TiPtAu, (001) film, about 8 Å thick (on the ordered crystal's own axes), with Zn for the outermost Au
functional: HSE06 hybrid DFT
calculated energy band gap: 0.0 eV

Mg₃Cd₃S₄Te₂ (space group P3m1)
functional: r2SCAN meta-GGA
cell volume per atom: 27 Å³/atom

Lu₂SSe₂ (space group Immm), -1% uniaxial strain along [001]
functional: r2SCAN meta-GGA
largest Lu–ligand distance in the first coordination shell: 2.796 angstrom
avg. transverse strain εT: 0.147 %

Ba6Bi2AsN (space group P21/c)
functional: r2SCAN+rVV10
me*: 0.34 m₀

CoS (space group P4/nmm)
functional: r2SCAN+rVV10
reflectance at a wavelength of 450 nm: 43 %
reflectance at a wavelength of 550 nm: 48 %
reflectance at a wavelength of 633 nm: 42 %
reflectance at a wavelength of 650 nm: 41 %

white tin (elemental tin), +3% uniaxial strain along [110]
functional: PET-OMat-S (machine-learned potential)
energy relative to the unstrained structure: 3.951 meV/atom
uniaxial stress (tension positive): 1.453 GPa

CuAuO2 (space group C2/m)
functional: r2SCAN meta-GGA
total DOS at the Fermi energy calculated with SOC: 0.46 per eV per atom

Ir₄FeV₅ (space group P4/mmm)
functional: r2SCAN meta-GGA
σ_abs/V for a small spherical nanoparticle in water at λ = 400–700 nm: 7.7 μm²/μm³
σ_abs/V for a small spherical nanoparticle in water at λ = 700–1350 nm: 4.1 μm²/μm³